DFT results

formula & symmetry & system & theory & volume per atom [Å³ per atom] \\
\hline
Nb$_3$Ru$_5$Ni$_4$ & Pmmm & under biaxial strain of -1% in the (100) plane & GGA-PBEsol & 13 \\
hexagonal LiIBr2 & P6_3/mmc & +2% axial strain in the [1-100] direction & r²SCAN & 32 \\
KNa$_2$Bi & Fm$\bar{3}$m & - & PET-OMat-S (machine-learned potential) & 32 \\
MgScCuPt & P4mm & - & rSCAN & 17 \\